monoclinic ScYO<sub>4</sub> (Cm, monoclinic) by BLYP -> unit cell volume 148.2 Å³, number of formula units Z 2, volume per atom 12.35 Å³
CrCoGe (Cmcm) by PET-OMat-S (machine-learned potential) -> unit cell volume (Z = 4) 146.0 Å³, volume per atom 12.17 Å³
tetragonal AlBN<sub>2</sub> (P-4m2, tetragonal) by PET-OMat-S (machine-learned potential) -> volume of the unit cell (4 atoms) 32.81 Å³
rhombohedral Pb<sub>5</sub>S<sub>3</sub>Se<sub>2</sub> (R-3m, rhombohedral) by DFT (r2SCAN) -> unit cell volume (hexagonal axes) 832.4 Å³, number of formula units Z 3
orthorhombic ScZrNi<sub>2</sub> (Amm2, orthorhombic) by vdW-DF-cx -> unit cell volume 128.5 Å³, number of atoms in the cell 8
trigonal Ge<sub>2</sub>Bi<sub>2</sub>O<sub>5</sub> (P-3m1, trigonal) by rVV10 -> volume of the conventional unit cell (Z = 1) 142.5 Å³
W3Se2S3Te (Cm) by PET-OMat-S+D3(BJ) (machine-learned potential) -> volume of the conventional unit cell 352.8 Å³, number of atoms in the cell 18
tetragonal BaO<sub>2</sub> (I4/mmm, tetragonal) by AM05 -> cell volume V (Z = 2) 99.34 Å³
Mg2ZnHg3Se3Te3 (Cm) by DFT (PBEsol) -> unit cell volume 711.9 Å³, number of atoms in the cell 24
trigonal PbCdSSe (P3m1, trigonal) by DFT (PBE) -> conventional cell volume (12 atoms) 393.1 Å³
trigonal Sn<sub>3</sub>S<sub>2</sub>Se<sub>4</sub> (P3m1, trigonal) by r2SCAN+D3(BJ) -> conventional cell volume 226.4 Å³, number of atoms in the cell 9
Pb4SSe2Te (I-42m) by DFT (r2SCAN) -> unit cell volume 652.8 Å³, number of formula units Z 2
rhombohedral Pb<sub>3</sub>HgS<sub>4</sub> (R-3m, rhombohedral) by DFT (PBE) -> volume of the unit cell (hexagonal axes) 615.0 Å³, number of atoms in the cell 24, volume per atom 25.63 Å³
NbMoAuAl5 (Pmm2) by PET-MAD-S 1.6 (machine-learned potential) -> conventional cell volume (Z = 1) 124.1 Å³
Ag2ZnGeS2Se2 (Fmm2) by HSE12 -> volume of the conventional unit cell 746.2 Å³, number of formula units Z 4
orthorhombic NbW<sub>2</sub>MoS<sub>8</sub> (Pmm2, orthorhombic) by r2SCAN+D3(BJ) -> volume of the unit cell 218.2 Å³, number of formula units Z 1